Calculated properties

DFT-r2SCAN gives KNaPb₂Br₆ (space group R3, #146) a unit-cell volume (hexagonal axes) of 1083 Å³ and a number of formula units Z of 3.

DFT-r2SCAN predicts that Yb₂YTaO₇ (space group Cmcm, #63) has a unit cell volume (Z = 4) of 563.6 Å³ and a volume per atom of 12.81 Å³.

rev-vdW-DF2 gives AgNO₂ (space group Imm2, #44) a cell volume V (Z = 2) of 107.4 Å³ and a volume per atom of 13.42 Å³.

optB88-vdW predicts that SrPbSbI (space group R3m, #160) has a cell volume V (hexagonal axes) of 476.9 Å³ and a number of atoms in the cell of 12.

HSE06+D3(BJ) gives NbZrS₃Te (space group P3m1, #156) a cell volume V of 126.5 Å³, a number of atoms in the cell of 6 and a volume per atom of 21.08 Å³.

DFT-PBEsol gives MnFeHfSi₂ (space group I4̄m2, #119) a unit cell volume (Z = 2) of 135.6 Å³ and a volume per atom of 13.56 Å³.

MACE-MPA-0 (machine-learned potential) gives CrWN2 (space group Pmm2) a volume of the conventional unit cell (Z = 1) of 36.27 Å³.

DFT-r2SCAN predicts that ScRhFeCd (space group F-43m) has a cell volume V of 262.5 Å³ and a number of atoms in the cell of 16.

DFT (LDA) predicts that Rb₃CsCl₃I (space group Pm3̄m, #221) has a cell volume V of 300.3 Å³ and a number of formula units Z of 1.

DFT-PBEsol gives Ta8Si3Ge (space group P422) a volume of the conventional unit cell (12 atoms) of 191.9 Å³.

r2SCAN+D3(BJ)-ATM gives Ca₂ZrO₄ (space group Pbam, #55) a unit cell volume of 183.7 Å³ and a number of atoms in the cell of 14.

mBEEF predicts that TiTaFeCo (space group F4̄3m, #216) has a conventional cell volume of 217.1 Å³ and a number of formula units Z of 4.

DFT-PBEsol gives LuRu₂B₂ (space group I4/mmm, #139) a volume of the unit cell of 135.4 Å³ and a number of atoms in the cell of 10.

PET-OMat-S (machine-learned potential) gives hexagonal close-packed Li a cell volume of 40.22 Å³ and a number of atoms in the cell of 2.

DFT-PBE gives In₂AlAs₃ (space group P3m1, #156) a unit cell volume of 164.9 Å³ and a number of atoms in the cell of 6.

DFT-PBEsol predicts that ScCd₄ (space group I4/m, #87) has a unit cell volume of 207.6 Å³, a number of formula units Z of 2 and a volume per atom of 20.76 Å³.